First-principles data

compound, symmetry, system, theory, remark, result
Tl3TeBr, C2/m, -, HSEsol, -, computed direct band gap 1.187 eV
CuSiO3, P-1, -, r2SCAN+U+rVV10, -, shear modulus μ 43 GPa; tensile modulus 111 GPa
HfNbB3, Cmcm, -, "PBEsol, for its lowest face", -, γ_s 3.28 J/m²; Φ 4.26 eV
LaIn6Bi, Cmmm, -, r2SCAN meta-GGA, -, "n(In 5p) per atom summed over filled states 1.7; indium 5p band centre (filled states only, Fermi level at zero) -3.02 eV; n(Bi 6s) per atom summed over filled states 1.7; bismuth 6s band centre (filled states only, Fermi level at zero) -10.83 eV; n(Bi 6p) per atom summed over filled states 3.1; bismuth 6p band centre (filled states only, Fermi level at zero) -2.96 eV"
β-cryolite (Na3AlF6), Immm, CB electrons, r2SCAN + spin-orbit coupling, -, (S²σ/τ)_max at T = 300 K 3.2 ×10¹⁰ W/(m K² s); (S²σ/τ)_max at T = 600 K 9.0 ×10¹⁰ W/(m K² s); (S²σ/τ)_max at T = 900 K 16 ×10¹⁰ W/(m K² s)
Rh3Zn4, R-3, -, r2SCAN meta-GGA, -, orbital-resolved DOS at E_F for Rh 4d (eV⁻¹ per Rh atom) 0.63; orbital-resolved DOS at E_F for Zn 3d (eV⁻¹ per Zn atom) 0.014
MgSnN2, I-42d, -, r2SCAN meta-GGA, signs depend on the cell's orientation, second-order NLO tensor element d14 6.04 pm/V
Mg2Cd3Se5, I-4m2, -, r2SCAN+rVV10, -, rate of change of the band gap with pressure 55.4 meV/GPa; computed volume deformation potential of the band gap a_V -2.91 eV; computed direct-gap volume deformation potential a_V -2.91 eV; bulk modulus B 52.6 GPa
PbSi7C2Ge6, Imm2, -, r2SCAN meta-GGA, -, min. optical phonon freq. at Γ (imag. as negative) 34.02 cm⁻¹
Ni5Au3, Cmmm, -, SevenNet-0 (machine-learned potential), -, bulk modulus K 175 GPa
Mg2BeSiBPN6, P1, -, r2SCAN meta-GGA, -, computed energy band gap 5.7 eV
Gd2WO6, P2_12_12_1, -, r2SCAN and HSE06, signs depend on the cell's orientation, d14 2.5 pC/N; d25 11.4 pC/N; d36 -1.9 pC/N
La2RuN3, Immm, "C_N center (next to 2 Ru), 1-in-15 replacement", HSE06 hybrid DFT, -, energy of substitution 1.4 eV
amorphous Ge32Sb32Se36, -, -, r2SCAN+rVV10, a learned potential made the glass, mass density 5.310 g cm⁻³; tensile modulus 31.858 GPa; mean coordination number 3.030; bond length (mean) 2.611 Å; ΔE_form -0.037 eV atom⁻¹
VIr3Ga2, P4/mmm, -, r2SCAN meta-GGA, -, "n(V 3d) per atom summed over filled states 3.8; vanadium 3d band centre (filled states only, Fermi level at zero) -2.43 eV; n(Ir 5d) per atom summed over filled states 8.0; iridium 5d band centre (filled states only, Fermi level at zero) -3.40 eV; n(Ga 4s) per atom summed over filled states 1.0; gallium 4s band centre (filled states only, Fermi level at zero) -8.48 eV"
Fe2NiP, I-4, -, r2SCAN meta-GGA, -, minimum matching area A_min on diamond(001) for a misfit tolerance of 2% 82 Å²; lattice-mismatch strain for the best simple fit to a diamond(001) substrate 19.2 %
YSc2GaN4, Pm, "Mg_Sc center (site 2 of 2), 1-in-8 replacement", DFT (PBEsol), -, energy of substitution 3.5 eV
LaFeSi, P4/nmm, -, r2SCAN meta-GGA, -, computed energy band gap 0.0 eV
Co3CdN, Pm-3m, -, r2SCAN meta-GGA, -, magnetization M 0.8 μB/atom
NaPrTe2, Fd-3m, Mg on Pr's site, r2SCAN+rVV10 with HSE06 band edges, further charges may be stable, "0–0 transition energy for electron capture starting from charge state 0 1.41 eV; Franck–Condon relaxation energy on electron trapping by the 0 charge state 0.55 eV; mean phonon energy ħω for electron capture at q = 0 14 meV; Huang–Rhys factor S (lower bound, electron capture, q = 0) 37.7; classical NMP barrier (e⁻ capture, initial charge state 0) 0.34 eV; free-to-bound emission peak (radiative electron capture, initial q = 0) 0.86 eV"
Cr2Rh5Ge, Pbam, -, r2SCAN meta-GGA, -, saturation magnetic polarisation J_s 0.46 T; spin polarization ratio at the Fermi level 51 %
ScHfN, P-6m2, -, rMS-RPBEl, -, formation energy from the elements -1.1 eV atom⁻¹
La2Zn3NiAl2, P3m1, -, r2SCAN meta-GGA, -, computed energy band gap 0.0 eV
Sr2Pd2Sn, C2/c, -, r2SCAN meta-GGA, -, DOS at the Fermi level (SOC included) 0.64 per eV per atom